hybrid DFT (HSE06) gives AlPtLa2 [Amm2, orthorhombic] a cell volume V of 218.0 Å³, a number of formula units Z of 2 and a volume per atom of 27.25 Å³.

DFT (r2SCAN) predicts that Sc4CS3 [I4/mmm, tetragonal] has a cell volume V (Z = 2) of 265.9 Å³.

r²SCAN+rVV10 predicts that Y2Ca2Se5 [P-3m1, trigonal] has a cell volume V (9 atoms) of 244.8 Å³.

MS-PBEl predicts that AlYTe2 [Pm, monoclinic] (remark: doubtful: this method may have relaxed the cell to another structure than the given one) has a cell volume V (Z = 1) of 107.0 Å³.

DFT (r2SCAN) gives MoRbCs2O3F3 [R3m, rhombohedral] a cell volume V (hexagonal axes, Z = 3) of 600.9 Å³.

optPBE-vdW gives Sn2HfSe6 [C2/m, monoclinic] a cell volume V of 496.8 Å³ and a number of formula units Z of 2.

r²SCAN+U gives Mn23BaF48 [P1, triclinic] a cell volume V (Z = 1) of 949.0 Å³.

DFT (r2SCAN) gives InNiSc [Pmma, orthorhombic] a cell volume V (Z = 6) of 320.0 Å³.

HSE06+D3 gives V4GaS8 [F-43m, cubic] a cell volume V of 898.6 Å³ and a number of atoms in the cell of 52.

GFN1-xTB (tight binding) predicts that In3Al3P5As [Pmm2] has a cell volume V of 284.6 Å³ and a number of atoms in the cell of 12.

OFR2 predicts that V2In [I4/mmm] has a cell volume V of 93.88 Å³ and a number of atoms in the cell of 6.

DFT (r2SCAN) gives AgSbP14 [Pnma] a cell volume V (Z = 4) of 1428 Å³.